DFT-HSE06 gives a (010)-oriented Li₃BrI₂ surface (Imm2) (13.1 Å thick layer) a computed Eg^dir of 5.367 eV. r2SCAN+rVV10 gives Ca₂PbBr₆ (calcium lead bromide) (C2/m) a cell volume per atom of 33.3 Å³/atom. DFT-r2SCAN gives K₂CaPuO₆ (potassium calcium plutonium oxide) (Fm-3m) a cell volume per atom of 15.5 Å³/atom. r2SCAN+rVV10 gives amorphous Ge₀.₅Pb₀.₅O₁.₅ (remark: a learned potential made the glass) a harmonic phonon specific heat at 100 K of 0.160 J/g·K, a harmonic phonon specific heat at 150 K of 0.210 J/g·K, a harmonic phonon specific heat at 200 K of 0.247 J/g·K, a harmonic phonon specific heat at 250 K of 0.275 J/g·K, a harmonic phonon specific heat at room temperature of 0.296 J/g·K and a harmonic phonon specific heat at 400 K of 0.325 J/g·K. N12 gives Pb₃Hg₃SeTe₅ (Cm) (remark: doubtful: it includes the strain energy of another functional's geometry) a formation enthalpy of -0.15 eV per atom. r2SCAN+rVV10 gives C₂₂H₂₄N₄NiO₈ (P-1) an E_above_hull of 154 meV per atom, an E_coh per atom of 4.98 eV per atom and a ρ_calc of 1.63 g cm⁻³. DFT-r2SCAN predicts that Ag₄InP₁₀ (silver indium phosphide) (R3m) has an unscreened intraband plasma energy of 2.26 eV, a minimum principal-axis bare plasma energy ħω_p,min of 1.53 eV, a lowest plasmon energy of 16.05 eV, an opaque-surface solar absorptance α_sol of 68 %, a T_lum (film thickness 10 nm) of 47 % and a bandwidth of hyperbolic dispersion of 0.00 eV. DFT-r2SCAN predicts that Li₃PbF₇ (lithium lead fluoride) (Cm) has an EFG Vzz (Pb) of -8.47 ×10²¹ V/m² and a lead electric field gradient (EFG) asymmetry parameter of 0.89.